Calculated properties

- tetragonal AcBiTeTh (P4/mmm): DFT-PBEsol volume of the unit cell (4 atoms) 137.5 Å³
- orthorhombic GeRh₅Si₂ (Pbam): hybrid DFT (HSE06) cell volume (16 atoms) 214.8 Å³
- tetragonal ordered Ba₀.₅Ca₀.₅RhH₃ (P4/mmm): DFT (r2SCAN) cell volume V (10 atoms) 107.7 Å³
- tetragonal AlMoV₂ (P4/mmm): DFT (r2SCAN) cell volume V (Z = 1) 57.52 Å³
- Sc3VRu4 (R-3m): PET-OMat-S (machine-learned potential) conventional cell volume (hexagonal axes) 377.3 Å³, number of atoms in the cell 24
- cubic Au₃Ca₃Sb₄ (I-43d): DFT (r2SCAN) unit cell volume (Z = 4) 1033 Å³
- Hg6S2Te3Se (Cm): PET-MAD-S 1.6 (machine-learned potential) conventional cell volume (Z = 2) 751.9 Å³
- Sr2OI2 (Ibam): r2SCAN+D4 volume of the conventional unit cell 633.8 Å³, number of formula units Z 4